DFT results

## Sr2PdNpO6 [C2/m]
DFT-r2SCAN results
energy above the hull (EAH): 57 meV atom⁻¹
cohesive energy (E$_{coh}$): 5.61 eV/atom
crystallographic density D$_x$: 6.81 g/cc
DFT+SOC formation energy: -2.728 eV/atom